Computed values

wurtzite gallium(III) arsenide in P63mc
functional: optB88-vdW
volume of the conventional unit cell: 96.84 Å³
number of atoms in the cell: 4

TaCoNi in Imma
functional: r2SCAN meta-GGA
unit-cell volume: 151.8 Å³
number of atoms in the cell: 12

Mg7Hf(BO3)6 in R-3
functional: r2SCAN meta-GGA
unit cell volume (hexagonal axes, Z = 3): 956.2 Å³

MgGeO2 in Pnma
functional: SevenNet-0 (machine-learned potential)
unit cell volume: 235.2 Å³
number of atoms in the cell: 16
volume per atom: 14.70 Å³

Ti3NiTe6 in R-3
functional: HSE06 hybrid DFT
conventional cell volume (hexagonal axes, 30 atoms): 710.7 Å³

YInAlP3 in I4mm
functional: DFT (PBE)
volume of the unit cell (Z = 2): 246.0 Å³
volume per atom: 20.50 Å³

In4P2BiSb in Pmm2
functional: DFT (PBEsol)
cell volume: 241.8 Å³
number of atoms in the cell: 8
volume per atom: 30.23 Å³

La2ScAlO6 in P-6m2
functional: DFT (PBEsol)
conventional cell volume (10 atoms): 173.6 Å³

InCuO in P4222
functional: r2SCAN meta-GGA
cell volume V: 212.8 Å³
number of atoms in the cell: 12

Li4SrBi2 in R-3m
functional: DFT (PBE)
unit cell volume (hexagonal axes, 21 atoms): 520.2 Å³

Zn2SSe in P3m1
functional: BLYP
volume of the conventional unit cell: 93.87 Å³
number of atoms in the cell: 4

Zn2ZrO4 in P4322
functional: HSE06 hybrid DFT
cell volume: 332.4 Å³
number of formula units Z: 4
volume per atom: 11.87 Å³

MgPdPtAg in F-43m
functional: r2SCAN meta-GGA
unit-cell volume: 253.9 Å³
number of formula units Z: 4
volume per atom: 15.87 Å³

TiMoAlC in P63mc
functional: r2SCAN meta-GGA
cell volume (8 atoms): 107.0 Å³

Sr13Bi6O4 in P4mm
functional: r2SCAN meta-GGA
unit cell volume: 708.9 Å³
number of formula units Z: 1

CaCdVO3Te in P1
functional: r2SCAN meta-GGA
unit cell volume: 1132 Å³
number of formula units Z: 8

WMo2N3 in P63/mmc
functional: DFT (PBEsol)
conventional cell volume (12 atoms): 118.3 Å³

CuGaSi in P4/nmm
functional: DFT (PBE)
unit-cell volume (Z = 2): 97.74 Å³
volume per atom: 16.29 Å³

Ru3Cu4 in R3m
functional: PET-OMat-S (machine-learned potential)
unit cell volume (hexagonal axes): 272.0 Å³
number of formula units Z: 3

Li7Hg in Fm-3m
functional: r2SCAN meta-GGA
cell volume: 589.8 Å³
number of formula units Z: 4

TiNbC in P3m1
functional: PET-OMAD-S (machine-learned potential)
cell volume V (Z = 1): 39.95 Å³
volume per atom: 13.32 Å³

Ba3HfSn2O9 in P4/mmm
functional: r2SCAN meta-GGA
cell volume (15 atoms): 213.9 Å³
volume per atom: 14.26 Å³

BaPd2O4 in I41/a
functional: r2SCAN meta-GGA
unit cell volume: 408.5 Å³
number of formula units Z: 4

MgBeSnPbAs4 in P1
functional: DFT (PBEsol)
volume of the unit cell: 605.3 Å³
number of atoms in the cell: 24
volume per atom: 25.22 Å³

Ra3SnO4(O2) in Pmmm
functional: HSE06 hybrid DFT
volume of the unit cell (Z = 1): 180.7 Å³
volume per atom: 18.07 Å³

CsTiTa2S6 in P-62m
functional: r2SCAN meta-GGA
conventional cell volume: 263.4 Å³
number of atoms in the cell: 10

LaAsO3 in P21/m
functional: HSE06 hybrid DFT
conventional cell volume (Z = 2): 141.2 Å³

Cs3Ni2AsO2(AsO4)2 in P1
functional: r²SCAN+U
unit cell volume: 655.2 Å³
number of atoms in the cell: 36

Al3GaP4 in P-43m
functional: PBE+D3
cell volume V: 166.5 Å³
number of formula units Z: 1

TiWC in P3m1
functional: SevenNet-0 (machine-learned potential)
conventional cell volume: 38.92 Å³
number of atoms in the cell: 3
volume per atom: 12.97 Å³

Ag2AuBi in P4/mmm
functional: r2SCAN meta-GGA
unit cell volume: 81.68 Å³
number of formula units Z: 1

Al4SbAs3 in P-43m
functional: rSCAN
unit cell volume: 195.5 Å³
number of atoms in the cell: 8